{"compound": "Pd3PtIn2Te6", "space_group": "P-3m1, no. 164", "method": "r²SCAN+rVV10", "mean Bader effective charge Q_B of Pd [e]": -0.35, "mean Bader effective charge Q_B of Pt [e]": -0.41, "mean Bader effective charge Q_B of In [e]": 0.62, "mean Bader effective charge Q_B of Te [e]": 0.03}
{"compound": "elpasolite Cs2AgScBr6", "method": "r²SCAN+rVV10", "mean Bader effective charge Q_B of Cs [e]": 0.86, "mean Bader effective charge Q_B of Ag [e]": 0.57, "mean Bader effective charge Q_B of Sc [e]": 1.91, "mean Bader effective charge Q_B of Br [e]": -0.70}
{"compound": "Hf4CuIn", "space_group": "P4/mmm, no. 123", "method": "r2SCAN meta-GGA", "mean Bader effective charge Q_B of Hf [e]": 0.53, "mean Bader effective charge Q_B of Cu [e]": -1.26, "mean Bader effective charge Q_B of In [e]": -0.86}
{"compound": "Hf3Mn2Ga6", "space_group": "Pmmn, no. 59", "method": "r2SCAN meta-GGA", "mean Bader effective charge Q_B of Hf [e]": 1.35, "mean Bader effective charge Q_B of Mn [e]": 0.14, "mean Bader effective charge Q_B of Ga [e]": -0.72}
{"compound": "Mg2HgZn2Se5", "space_group": "I-4m2, no. 119", "method": "r²SCAN+rVV10", "mean Bader effective charge Q_B of Mg [e]": 1.65, "mean Bader effective charge Q_B of Hg [e]": 0.43, "mean Bader effective charge Q_B of Zn [e]": 0.84, "mean Bader effective charge Q_B of Se [e]": -1.08}
{"compound": "C16H12ClFN2", "space_group": "P-1", "method": "r²SCAN+rVV10", "mean Bader effective charge Q_B of C [e]": 0.15, "mean Bader effective charge Q_B of H [e]": 0.10, "mean Bader effective charge Q_B of N [e]": -1.31, "mean Bader effective charge Q_B of Cl [e]": -0.23, "mean Bader effective charge Q_B of F [e]": -0.70}
{"compound": "CoRh4Ir4", "space_group": "I4/mmm, no. 139", "method": "r2SCAN meta-GGA", "mean Bader effective charge Q_B of Co [e]": 0.53, "mean Bader effective charge Q_B of Rh [e]": 0.01, "mean Bader effective charge Q_B of Ir [e]": -0.15}
{"compound": "Y6Rh2Te3S", "space_group": "C2/m", "method": "r²SCAN+rVV10", "mean Bader effective charge Q_B of Y [e]": 1.71, "mean Bader effective charge Q_B of Rh [e]": -2.26, "mean Bader effective charge Q_B of Te [e]": -1.39, "mean Bader effective charge Q_B of S [e]": -1.56}
{"compound": "Na2Mg2WO6", "space_group": "C2/m, no. 12", "method": "r2SCAN meta-GGA", "mean Bader effective charge Q_B of Na [e]": 0.88, "mean Bader effective charge Q_B of Mg [e]": 1.76, "mean Bader effective charge Q_B of W [e]": 3.13, "mean Bader effective charge Q_B of O [e]": -1.40}
{"compound": "Cs3Ag2BiBr8", "space_group": "P-3m1", "method": "r²SCAN+rVV10", "mean Bader effective charge Q_B of Cs [e]": 0.87, "mean Bader effective charge Q_B of Ag [e]": 0.49, "mean Bader effective charge Q_B of Bi [e]": 1.46, "mean Bader effective charge Q_B of Br [e]": -0.63}
{"compound": "C16H12CoN8", "space_group": "P-1, no. 2", "method": "r²SCAN+rVV10", "mean Bader effective charge Q_B of Co [e]": 1.40, "mean Bader effective charge Q_B of C [e]": 0.47, "mean Bader effective charge Q_B of N [e]": -1.39, "mean Bader effective charge Q_B of H [e]": 0.18}
{"compound": "BaAu2GaSi", "space_group": "P4/nmm, no. 129", "method": "r2SCAN meta-GGA", "mean Bader effective charge Q_B of Ba [e]": 1.29, "mean Bader effective charge Q_B of Au [e]": -0.95, "mean Bader effective charge Q_B of Ga [e]": 0.32, "mean Bader effective charge Q_B of Si [e]": 0.30}